Crystal  Symmetry  Method  Bulk modulus B$_0$ [GPa]
La2Mn2O3Se2  I4/mmm  DFT-r2SCAN  83